First-principles data

ScMg5Au6 in Immm was studied in DFT (r2SCAN), where its perceptual lightness L* equals 91, its a* equals -1, its CIELAB yellow-blue coordinate b* equals 4 and its CIELAB chroma C* equals 4. Ag2SbAsS4 in Imma was studied in DFT (r2SCAN), where its perceptual lightness L* equals 80, its a* equals 0.00, its CIELAB yellow-blue coordinate b* equals -1 and its CIELAB chroma C* equals 1. CuAu in Pm-3m was studied in DFT (r2SCAN), where its perceptual lightness L* equals 86, its a* equals 2, its CIELAB yellow-blue coordinate b* equals 13 and its CIELAB chroma C* equals 13. GaIrTiSc in P4mm was studied in DFT (r2SCAN), where its perceptual lightness L* equals 78, its a* equals -1, its CIELAB yellow-blue coordinate b* equals 4 and its CIELAB chroma C* equals 4. Within DFT (r2SCAN), Rh2LaAs2 in I4/mmm is found to have a perceptual lightness L* of 77, an a* of -1, a CIELAB yellow-blue coordinate b* of 5 and a CIELAB chroma C* of 5. Within DFT (r2SCAN), V5Fe4Co in P4/mmm is found to have a perceptual lightness L* of 77, an a* of 0.00, a CIELAB yellow-blue coordinate b* of -2 and a CIELAB chroma C* of 2. Sn4GaPt3La2 in P-4m2 was studied in DFT (r2SCAN), where its perceptual lightness L* equals 77, its a* equals 1, its CIELAB yellow-blue coordinate b* equals 2 and its CIELAB chroma C* equals 2. Within DFT (r2SCAN), SrPd2Si2 in P4/nmm is found to have a perceptual lightness L* of 85, an a* of 0.00, a CIELAB yellow-blue coordinate b* of 12 and a CIELAB chroma C* of 12. Within DFT (r2SCAN), TaZrC2 in R-3m is found to have a perceptual lightness L* of 58, an a* of 5, a CIELAB yellow-blue coordinate b* of -10 and a CIELAB chroma C* of 11. Within DFT (r2SCAN), Sc5Au4Ga in P4/mmm is found to have a perceptual lightness L* of 71, an a* of 5, a CIELAB yellow-blue coordinate b* of 6 and a CIELAB chroma C* of 8. Within DFT (r2SCAN), YMg2Pt2 in I4/mmm is found to have a perceptual lightness L* of 78, an a* of 7, a CIELAB yellow-blue coordinate b* of 5 and a CIELAB chroma C* of 8. Within DFT (r2SCAN), ZnIrCoGe in F-43m is found to have a perceptual lightness L* of 80, an a* of 1, a CIELAB yellow-blue coordinate b* of 7 and a CIELAB chroma C* of 7. Within DFT (r2SCAN), Ga3Pt4La2P in P-4m2 is found to have a perceptual lightness L* of 74, an a* of 2, a CIELAB yellow-blue coordinate b* of 1 and a CIELAB chroma C* of 2. Within DFT (r2SCAN), Au7K4Ge2 in R-3m is found to have a perceptual lightness L* of 72, an a* of 0.00, a CIELAB yellow-blue coordinate b* of -4 and a CIELAB chroma C* of 4. PuZn2P2 in P-3m1 was studied in DFT (r2SCAN), where its perceptual lightness L* equals 67, its a* equals -3, its CIELAB yellow-blue coordinate b* equals -5 and its CIELAB chroma C* equals 6. Within DFT (r2SCAN), AlNi2Mg in Fm-3m is found to have a perceptual lightness L* of 73, an a* of 5, a CIELAB yellow-blue coordinate b* of 3 and a CIELAB chroma C* of 6. Nb2W3Mo4 in P-3m1 was studied in DFT (r2SCAN), where its perceptual lightness L* equals 80, its a* equals 3, its CIELAB yellow-blue coordinate b* equals 0.00 and its CIELAB chroma C* equals 3. Bi3Pd4MgSr2 in P-4m2 was studied in r²SCAN+rVV10, where its perceptual lightness L* equals 77, its a* equals -2, its CIELAB yellow-blue coordinate b* equals 20 and its CIELAB chroma C* equals 21. Within DFT (r2SCAN), Zr3C2 in P-3m1 is found to have a perceptual lightness L* of 70, an a* of 5, a CIELAB yellow-blue coordinate b* of 3 and a CIELAB chroma C* of 6. Zn5Co2La in Immm was studied in DFT (r2SCAN), where its perceptual lightness L* equals 85, its a* equals -3, its CIELAB yellow-blue coordinate b* equals 6 and its CIELAB chroma C* equals 7. Within DFT (r2SCAN), GaPt2Y2 in C2/c is found to have a perceptual lightness L* of 78, an a* of 2, a CIELAB yellow-blue coordinate b* of 10 and a CIELAB chroma C* of 10. Within DFT (r2SCAN), Ir3RhY4 in P4/mmm is found to have a perceptual lightness L* of 78, an a* of 5, a CIELAB yellow-blue coordinate b* of 26 and a CIELAB chroma C* of 27. Within DFT (r2SCAN), ZrCuGeSb in P4/nmm is found to have a perceptual lightness L* of 76, an a* of -2, a CIELAB yellow-blue coordinate b* of 4 and a CIELAB chroma C* of 5. Ca2CuZn3Ga4 in P-4m2 was studied in DFT (r2SCAN), where its perceptual lightness L* equals 80, its a* equals 8, its CIELAB yellow-blue coordinate b* equals 5 and its CIELAB chroma C* equals 10.